Calculated properties

ZnFeGeO4 (space group P4_122)
functional: r²SCAN+U
field gradient Vzz (Ge): 1.22 ×10²¹ V/m²
field gradient's asymmetry (Ge): 0.94
quadrupole coupling size (Ge): 5.79 MHz
highest NQR line (Ge): 0.891 MHz

Ba2In2Bi2As (space group C2/m)
functional: r²SCAN+rVV10
states at the Fermi level per eV per atom of its element (Ba 5d): 0.13
states at the Fermi level per eV per atom of its element (In 5s): 0.071
states at the Fermi level per eV per atom of its element (In 5p): 0.23
states at the Fermi level per eV per atom of its element (Bi 6s): 0.035
states at the Fermi level per eV per atom of its element (Bi 6p): 0.38
states at the Fermi level per eV per atom of its element (As 4s): 0.007

NaSrI3 (space group P-6)
functional: r²SCAN+rVV10
electron mass (in the ab plane): 2.0 m_e
electron mass (along c): 0.36 m_e

Ca2Au7Sn (space group P-4m2)
functional: DFT (r2SCAN)
states at the Fermi level per eV per atom of its element (Ca 3d): 0.26
states at the Fermi level per eV per atom of its element (Au 5d): 0.070
states at the Fermi level per eV per atom of its element (Sn 5s): 0.074
states at the Fermi level per eV per atom of its element (Sn 5p): 0.54

Zr4MnNi (space group I422)
functional: DFT (r2SCAN)
states at the Fermi level per eV per atom of its element (Zr 4d): 1.27
states at the Fermi level per eV per atom of its element (Mn 3d): 0.54
states at the Fermi level per eV per atom of its element (Ni 3d): 0.41

Ba2Ga (space group I4/mmm)
functional: vdW-DF3-opt2
barrier to sliding: 8.00 meV/Å²
barrier to sliding, at the harder gap if there are two: 8.00 meV/Å²

Sr3CuAg (space group C2/m)
functional: DFT (r2SCAN)
remark: metallic, and in good metals electrons carry most of the heat
bulk over shear modulus: 1.81
longitudinal sound speed: 2.84 km/s
transverse sound speed: 1.60 km/s
mean sound speed: 1.78 km/s
Debye temperature: 161 K
minimum lattice thermal conductivity: 0.31 W/(m K)

Cs2NaAlP2 (space group Ibam)
functional: r²SCAN+rVV10
energy above hull: 0.0 meV/atom
cohesive energy: 2.98 eV/atom
density: 3.68 g/cm³

CaV3O5 (space group P2_1/m)
functional: r²SCAN+U
hole mass (at 26° from c): 1.4 m_e
hole mass (along b): 6.8 m_e

arsenic selenide (space group C2/m)
functional: r²SCAN + SOC
remark: The undoped crystal's own electrons and holes change the coefficient by 10 μV/K or more up to 10¹⁸ per cm³ at 600 K and up to 10¹⁹ at 900 K, and the second set's often at heavier doping and lower temperature too. Those values, of which some even have their sign reversed, hang on the gap, and on giving electrons and holes the same relaxation time. r2SCAN usually makes a gap too narrow. HSE06 gives these bands a gap of 1.03 eV
undoped carriers of each sign (600 K): 9.3e+16 per cm³
undoped carriers of each sign (900 K): 2.1e+18 per cm³

ScPdPtIn (space group F-43m)
functional: DFT (r2SCAN)
shear modulus: 41.4 GPa
Young's modulus: 114 GPa
Poisson ratio: 0.37
density: 11 g/cm³
hydrostatic bulk modulus: 146 GPa
universal anisotropy index: 2.5

TiPd3Zn (space group C2/c)
functional: DFT (r2SCAN)
elastic constant (C44): 55.5 GPa
elastic constant (C55): 49.0 GPa
elastic constant (C66): 66.7 GPa
elastic constant (C15): 23.9 GPa
elastic constant (C25): -37.3 GPa
elastic constant (C35): 4.4 GPa

CdBe4S3Te2 (space group Imm2)
functional: SCAN
remark: doubtful: it includes the strain energy of another functional's geometry
formation energy: -0.74 eV/atom

InSiTe3 (space group P-31m), under biaxial strain of +1.6% in the (0001) plane
functional: HSE03
calculated band gap: 0.88 eV

YNi4Ge2 (space group P4_2/mnm)
functional: DFT (r2SCAN)
electrons per atom (filled shells, Ge 4p): 3.2
band centre from the Fermi level (filled shells, Ge 4p): -3.82 eV

Co4AlSe8 (space group F-43m)
functional: DFT (r2SCAN)
absorption of a small sphere in water (400 to 700 nm): 16 μm²/μm³
absorption of a small sphere in water (700 to 1350 nm): 4.7 μm²/μm³